Computed values

## indium(III) bromide [C2/m]
HSE06 results
calculated bandgap energy: 3.68 eV

## Zn2PBr [R3m], isolated sheet, 2-layer
PET-OMat-S+D3(BJ) (machine-learned potential) results
energy of cleavage: 0.31 J m⁻²

## La2CoTcO6 [P2_1/c], double counting: following, kelvin: 600
PBEsol+DMFT at 600 K, paramagnetic results
PM-phase electronic gap within DMFT: 1.9 eV
largest long-lived local moment along one axis in paramagnetic DMFT: 2.8 μB
largest DMFT instantaneous on-site magnetic moment (z component): 2.88 μB

## KH4ClF4 [C2], gap: G0W0, wavelength: 157, thickness: 500
G₀W₀@r2SCAN results
calculated target G0W0 bandgap for the scissors-shifted spectrum: 10.44 eV

## CuAg3Br4 [Pm-3m]
r2SCAN+rVV10 results
remark: doubtful: it includes the strain energy of another functional's geometry
heat of formation: -0.49 eV atom⁻¹

## Pd4InPbBi2 [Cm]
r2SCAN results
net magnetization: 0.00 Bohr magnetons per atom

## LiMgPtSn [F-43m]
r2SCAN results
heat of formation: -0.71 eV atom⁻¹

## Pd6SiTe2 [P-62m]
PBE results
net magnetization: 0.00 Bohr magnetons per atom

## RbTa(PO4)2 [C2/c], start: r²SCAN
G₀W₀@r2SCAN results
lowest direct QP gap from one-shot GW starting from r2SCAN: 6.64 eV
minimum direct gap minus fundamental gap from G0W0 on top of r2SCAN: 0.04 eV

## LaCuZnP2 [P3m1]
r2SCAN results
net magnetization: 0.00 Bohr magnetons per atom

## Sc2TiB4H2 [R-3m]
r2SCAN results
ρ(300 K) for 8 nm × 8 nm wire from r2SCAN: 31.2 μΩ cm

## Hg2AuTe2Cl [C2]
r2SCAN+rVV10 results
net magnetization: 0.00 Bohr magnetons per atom

## CaZnBeN2 [P3m1]
r2SCAN results
conduction-band effective mass: 0.56 m_e

## tantalum dioxychloride [Cmcm]
HSE06 results
calculated smallest direct gap: 3.60 eV

## Hg3AlCl4 [P-1]
r2SCAN+D4 results
volumetric mass density: 5.60 g/cm3
ΔE vs. competing phases: 15 meV atom⁻¹

## GaSe, doped with 10^18.05 cm⁻³ Zn and 10^20.7 cm⁻³ Te, grown at 900 °C with anion share 0.8
VASP (PBEsol with hybrid band edges) results
remark: in holes, at the solubility limit
log₁₀(doping limit/cm⁻³): 15.49

## SrMg2N2 [P-3m1]
r2SCAN results
remark: without LO-TO splitting
highest Γ-point phonon frequency: 514 1/cm

## In2SeS [P63mc], sheet, 1 layer
PET-OMat-S+D3(BJ) (machine-learned potential) results
energy of cleavage: 0.31 J m⁻²

## RbFeCl3 [Imm2]
PBE results
heat of formation: -1.30 eV atom⁻¹

## Cd2SeS [P-4m2]
MS2 results
remark: doubtful: it includes the strain energy of another functional's geometry
alloy formation enthalpy from the F-43m parent compounds CdS and CdSe: 6.019 meV atom⁻¹

## Y2TcRuSi2 [Pmn2_1]
r2SCAN results
transport spin polarisation Pt (negative for minority spin): 0.0 %
smallest principal value of the plasma frequency tensor: 1.74 eV
highest Drude plasma frequency along any direction: 3.25 eV
resistivity–mean free path product: 16.3 10⁻¹⁶ Ω m²
ρλ figure of merit along the optimum axis: 12.3 10⁻¹⁶ Ω m²
resistivity–mean free path product along the least favorable axis: 33.2 10⁻¹⁶ Ω m²

## AlIn3AsP3 region 0.5 µm thick with a doping level of 1 × 10¹⁵ cm⁻³
VASP (PBE) results
VBR: 25.0 V
log₁₀ tunnelling current density at breakdown: -1.50 A/cm²
impact-ionization threshold energy of electrons Eth,e: 2.74 eV
electron drift velocity vd at breakdown: 0.575 10⁷ cm/s

## GaB2F7 [C2]
r2SCAN+rVV10 results
heat of formation: -2.78 eV atom⁻¹

## B1 scandium phosphide
PBEsol, quasi-harmonic to first order results
direction-averaged linear CTE at 300 K from PBEsol: 9.3 ×10⁻⁶ K⁻¹
PBEsol mean coefficient of linear thermal expansion (CLTE) between 300 and 1000 K: 10.2 ×10⁻⁶ K⁻¹
average Grüneisen parameter at 300 K (PBEsol): 1.41
thermal pressure coefficient αK_T at 300 K (PBEsol): 2.84 MPa/K

## antifluorite Li2S [Fm-3m]
PBEsol results
Poisson's ratio (Voigt–Reuss–Hill average): 0.185
speed of sound (longitudinal, polycrystalline): 7.190 km s⁻¹
polycrystalline shear wave velocity: 4.470 km s⁻¹
θD from elastic constants: 594.2 K

## TiAgAl2 [I-4m2]
r2SCAN results
resistivity–mean free path product in the basal plane: 11.50 10⁻¹⁶ Ω m²
product of resistivity and electron mean free path along the c direction: 7.193 10⁻¹⁶ Ω m²

## Rb2Zr2SnS6 [P-31m], no spin
r2SCAN results
calculated bandgap energy: 1.40 eV

## Ba4Ge4H [P2_1/m]
r2SCAN+rVV10 results
calculated bandgap energy: 0.00 eV

## Li3Ni2Mn3O8 [R-3m]
r2SCAN+rVV10 results
volumetric mass density: 5.01 g/cm3
ΔE vs. competing phases: 78 meV atom⁻¹
energy of cohesion: 4.90 eV atom⁻¹

## CsPd6B2 [P-31m]
r2SCAN results
heat of formation: -0.10 eV atom⁻¹

## bismuth zinc titanate [I4mm]
rev-vdW-DF2 results
cell volume per atom: 13.5 Å3/atom

## Fe3Ni20B6 [Fm-3m]
r2SCAN results
remark: the magnetic order is undecided
maximum atomic magnetic moment μ_max: 3.38 μB
volume magnetization μ0M: 0.61 T
unsigned degree of spin polarisation at EF: 16 %